DFT results

According to DFT-r2SCAN, WHf2SiO8 in Pm, no. 6 has a cell volume of 131.6 Å³ and a number of formula units Z of 1.
At the RPBE level, Ge3Si in P-3m1, no. 164 shows a cell volume V of 188.9 Å³, a number of formula units Z of 2 and a volume per atom of 23.61 Å³.